First-principles data

ordered BaIn$_{1.5}$Ga$_{2.5}$ (P$\bar{4}$m2, No. 115); r2SCAN; interband ε2 (3 eV): 17; interband ε2 (5 eV): 4.6
Pd$_{8}$Si$_{2}$S (C2/m, No. 12); r2SCAN; plasma frequency: 3.93 eV; rms Fermi velocity: 4.92 ×10⁵ m/s; resistivity times mean free path: 16.9 ×10⁻¹⁶ Ω m²; lowest plasma frequency: 2.94 eV; highest plasma frequency: 4.54 eV; resistivity times mean free path along best axis: 14.0 ×10⁻¹⁶ Ω m²